Simulation summary

Within HSE06+D3, AgNCO (space group P21/m, #11) (-3% [100] uniaxial strain) is found to have a lowest optical phonon frequency at Γ (imaginary shown as negative) of 40.59 cm⁻¹.

the lead sulfide PbS5 (space group P21/m, #11) was studied in HSE06, where its calculated electronic band gap equals 0.67 eV.

Within r²SCAN+rVV10, the barium lanthanum silver sulfide BaLaAgS3 (space group Cmcm, #63) is found to have a m_e*[100] of 0.55 m0, an effective electron mass in the b direction of 0.99 m0 and a conduction-band effective mass along c of 1.2 m0.

AgCuPd2F8 (space group P-1) was studied in HSE06, where its calculated single-spin-channel band gap equals 2.04 eV.

Hf4TiC4N (space group C2/m) was studied in r2SCAN, where its formation energy equals -1.25 eV per atom.

Zn on S's site in 6H-ZnS (space group P63mc) (site 2b at 1/3 2/3 0.96, in the growth that favours it most) was studied in r²SCAN with HSE06 band edges (remark: further charges may be stable), where its charge-state +2 formation energy (E_F at the VB maximum) equals -0.56 eV, its charge-state +1 formation energy (E_F at the VB maximum) equals 1.19 eV, its charge-state 0 formation energy (E_F at the VB maximum) equals 3.16 eV, its charge-state -1 formation energy (E_F at the VB maximum) equals 5.96 eV, its charge-state -2 formation energy (E_F at the VB maximum) equals 9.39 eV and its charge-state -3 formation energy (E_F at the VB maximum) equals 13.31 eV.

CrAl10 intermetallic (space group Fd-3m, #227) was studied in r2SCAN, where its atomic volume equals 16.5 Å^3/atom.

Pd2Pt8Cu intermetallic (space group C2/m, #12) was studied in r2SCAN, where its Bader volume averaged over Pd sites equals 13.5 Å³, its Bader volume averaged over Pt sites equals 16.8 Å³ and its Bader volume averaged over Cu sites equals 11.1 Å³.